## Cu4SbSn [P4/mmm, No. 123]
PBEsol results
unit-cell volume (Z = 1): 93.33 Å³
volume per atom: 15.56 Å³

## Mn2IrCo2NiAl2 [Imma]
SevenNet-l3i5 (machine-learned potential) results
cell volume V: 400.0 Å³
number of formula units Z: 4
volume per atom: 12.50 Å³

## CdCs2H6Mg [P-3m1, No. 164]
PBE0 results
unit-cell volume (10 atoms): 191.0 Å³

## AsCs2PSr2 [P4mm, No. 99]
LDA results
unit cell volume: 221.3 Å³
number of atoms in the cell: 6
volume per atom: 36.88 Å³